AgCr4HgSe8 in F-43m was studied in PET-OMat-S (machine-learned potential), where its longitudinal acoustic velocity (polycrystalline average) equals 3.834 km/s, its transverse sound velocity vt of the polycrystalline aggregate equals 1.786 km/s and its θD from the mean sound velocity equals 212.2 K.
K2SSe3SnTh in Pm was studied in DFT-PBEsol, where its longitudinal acoustic velocity (polycrystalline average) equals 3.592 km/s, its transverse sound velocity vt of the polycrystalline aggregate equals 2.045 km/s and its θD from the mean sound velocity equals 218.9 K.
Al3NiRh in Cmcm was studied in DFT-PBEsol, where its longitudinal acoustic velocity (polycrystalline average) equals 6.101 km/s, its transverse sound velocity vt of the polycrystalline aggregate equals 2.815 km/s and its θD from the mean sound velocity equals 400.1 K.
Within DFT-PBEsol, Cl2La2SSe in Pmn2_1 is found to have a longitudinal acoustic velocity (polycrystalline average) of 4.629 km/s, a transverse sound velocity vt of the polycrystalline aggregate of 2.466 km/s and a θD from the mean sound velocity of 286.1 K.
Within DFT-PBEsol, MnPt5 in Cmmm is found to have a longitudinal acoustic velocity (polycrystalline average) of 4.421 km/s, a transverse sound velocity vt of the polycrystalline aggregate of 2.173 km/s and a θD from the mean sound velocity of 296.6 K.
Pb3SnTe4 in Pm-3m was studied in optB88-vdW, where its longitudinal acoustic velocity (polycrystalline average) equals 3.083 km/s, its transverse sound velocity vt of the polycrystalline aggregate equals 1.800 km/s and its θD from the mean sound velocity equals 180.2 K.
L12 AgCu3 was studied in HSE12s, where its longitudinal acoustic velocity (polycrystalline average) equals 4.143 km/s, its transverse sound velocity vt of the polycrystalline aggregate equals 2.074 km/s and its θD from the mean sound velocity equals 289.8 K.
Within DFT-r2SCAN, Pd3Ni3Cd2 in Pmmm is found to have a longitudinal acoustic velocity (polycrystalline average) of 4.569 km/s, a transverse sound velocity vt of the polycrystalline aggregate of 2.178 km/s and a θD from the mean sound velocity of 300.0 K.
half-Heusler TiPtGe in F-43m was studied in DFT-r2SCAN, where its longitudinal acoustic velocity (polycrystalline average) equals 5.093 km/s, its transverse sound velocity vt of the polycrystalline aggregate equals 2.603 km/s and its θD from the mean sound velocity equals 334.1 K.
GeO12Si2SnSr4 in P1 was studied in DFT-PBEsol, where its longitudinal acoustic velocity (polycrystalline average) equals 4.974 km/s, its transverse sound velocity vt of the polycrystalline aggregate equals 2.773 km/s and its θD from the mean sound velocity equals 374.3 K.
AsCs2F6Rb in Fm-3m was studied in PET-MAD-S 1.6 (machine-learned potential), where its longitudinal acoustic velocity (polycrystalline average) equals 3.509 km/s, its transverse sound velocity vt of the polycrystalline aggregate equals 1.807 km/s and its θD from the mean sound velocity equals 218.6 K.
Al6PSb5 in Pmm2 was studied in DFT-PBEsol, where its longitudinal acoustic velocity (polycrystalline average) equals 4.953 km/s, its transverse sound velocity vt of the polycrystalline aggregate equals 2.772 km/s and its θD from the mean sound velocity equals 304.2 K.